First-principles data

Compound & Symmetry & Case & Functional & Remark & Result & experiment \\
\hline
amorphous Al3O3N & - & Au on Al's site, mean over sites & r²SCAN & the same calculation in HSE06 failed its lab check in oxides; a learned potential made the glass & (+/0) charge transition level above the VBM 0.50 eV; (0/-) charge transition level above the VBM 1.88 eV; (-/2-) charge transition level above the VBM 2.00 eV; (0/2-) charge transition level above the VBM 1.94 eV & - \\
Cu$_2$MgSiSe$_4$ & I$\bar{4}$2m, No. 121 & free carriers (electrons) & r2SCAN+SOC & - & maximum S²σ/τ at 300 K 2.5 ×10¹⁰ W/(m K² s); maximum S²σ/τ at 600 K 9.6 ×10¹⁰ W/(m K² s); maximum S²σ/τ at 900 K 22 ×10¹⁰ W/(m K² s) & - \\
nickel platinum germanide (NiPt$_3$Ge$_4$) & Pm, No. 6 & - & r²SCAN & - & 44 component of the elastic stiffness tensor in Voigt notation 68.1 GPa; 55 component of the elastic stiffness tensor in Voigt notation 92.7 GPa; 66 component of the elastic stiffness tensor in Voigt notation 70.1 GPa; 15 component of the elastic stiffness tensor in Voigt notation 0.5 GPa; 25 component of the elastic stiffness tensor in Voigt notation -5.6 GPa; 35 component of the elastic stiffness tensor in Voigt notation -1.0 GPa & - \\
BaVS3 & Cc & - & r²SCAN & - & E$_{hull}$ 6 meV per atom; cohesion energy 4.78 eV/atom; theoretical density 3.98 g/cc & BaVS3 (hexagonal, P63/mmc): density = 4.28 g/cm³ (X-ray diffraction) \\